* tetragonal Ba₂AgSbO₆ in I4/m, No. 87: SevenNet-l3i5 (machine-learned potential) E_form -1.7 eV/atom
* orthorhombic UAm₂N₄ in Pbam, No. 55: r²SCAN E_form -1.4 eV/atom
* Ba3Sn4P6 in P21/m: r2SCAN+rVV10 bandgap pressure coefficient αP -42.2 meV/GPa, calculated volume deformation potential of the band gap aV 1.75 eV, calculated slope of the minimum direct gap vs. ln(V/V0) 1.75 eV, B 41.5 GPa
* monoclinic Pt₅Sb₂ in C2/c, No. 15: r²SCAN Pt–Sb nearest-neighbor distance 2.61 Å
* orthorhombic LaRhAu in Pmma, No. 51: r²SCAN absorption cross section per unit volume of a small sphere in water from 400 to 700 nm 14 μm²/μm³, absorption cross section per unit volume of a small sphere in water from 700 to 1350 nm 5.1 μm²/μm³
* monoclinic Rb₂PdAsP in P2₁/m, No. 11, (001) in-plane biaxial strain of -1.2%: GLLB-SC calculated direct gap Eg,dir 2.174 eV
* L12 ScIr3 in Pm-3m: PBEsol with spin–orbit coupling superconducting Tc for a Coulomb pseudopotential of 0.10 6.3 K, superconducting Tc for a Coulomb pseudopotential of 0.16 3.3 K
* cubic Bi₄Ge₃O₁₂ in I4̄3d, No. 220, nitrogen on the oxygen site, in the growth regime where the defect forms most readily: r2SCAN with HSE06 band edges defect formation energy at the valence band maximum (q = +1) 2.43 eV, defect formation energy at the valence band maximum (q = 0) 3.25 eV, defect formation energy at the valence band maximum (q = -1) 4.93 eV
* AgPtO3 in Fd-3m: r²SCAN Ag-site μ_spin magnitude (incl. SOC) 0.16 Bohr magnetons, Pt-site μ_spin magnitude (incl. SOC) 0.19 Bohr magnetons, O-site μ_spin magnitude (incl. SOC) 0.17 Bohr magnetons, total ms (with SOC) 0.93 μB per formula unit
* Ir5Rh2Co7 in P3m1: GGA-PBEsol E_form 0.1 eV/atom
* rhombohedral BaIn₂PbO₆ in R3̄, No. 148: HSE (remark: without LO-TO splitting) ω_max(Γ) 529 cm^-1
* monoclinic CuBe₂F₆ in C2/c, No. 15: r2SCAN+U V/N 11 Å³/atom
* rhombohedral LaAlF₆ in R3̄, No. 148: r²SCAN (remark: doubtful: the cell's symmetry or starting geometry may have kept it from a lower structure) lowest zone-centre optic mode frequency (negative when imaginary) -25.81 cm^-1
* trigonal Zr(HPO₃)₂ in P3̄, No. 147: r2SCAN+rVV10 mean Zr on-site force constant 397 N/m, mean H on-site force constant 163 N/m, mean P on-site force constant 977 N/m, mean O on-site force constant 349 N/m
* rhombohedral RaMg₂(AsO₄)₂ in R3̄, No. 148: r²SCAN E_above_hull 0.0 meV per atom, E_coh per atom 4.91 eV/atom, ρ_calc 5.22 g cm⁻³, DFT+SOC formation energy -2.341 eV/atom
* InSnSe3 in P-1: HSE calculated bandgap energy 0.0 eV